According to DFT-r2SCAN, Sr3PbS (Cmcm) has a bulk modulus of 32 GPa.
According to DFT-PBEsol, TiCo4Pt (F-43m) (-1.5% biaxial strain in the (111) plane) has an a of 6.548 angstrom, a calculated density of 11.33 g/cm3, an avg. NN distance rNN of 2.427 angstrom, a shortest bond length from Co to its first coordination sphere of 2.286 angstrom, a first-shell Co bond distance (max.) of 2.352 angstrom and an out-of-plane strain ε⊥ for the (111) orientation of 1.462 %.
At the DFT-r2SCAN level, AcNi2 (Fd-3m) shows a G-modulus of 24 GPa and a Young's modulus of elasticity of 67 GPa.
According to DFT-HSE06, the (010) AgZnGaSe3 surface (Cm) (terminated by AgZnGaSe3 over AgZnGaSe3, from the bulk band edges) has a surface EA of 4.51 eV.